DFT results

crystal & space group & functional & remark & magnetic moment per formula unit [μB] \\
\hline
GaAl2MoTe6 & P2/c & r2SCAN+rVV10 & the magnetic order is undecided & 0.00 \\
Cu$_{2}$PaRbS$_{4}$ & C2/m & r2SCAN & - & 0.00 \\
CsNaO & R$\bar{3}$m & r2SCAN+rVV10 & - & 0.00 \\
CrLiSe$_{4}$U & Imma & r2SCAN & - & 5.00 \\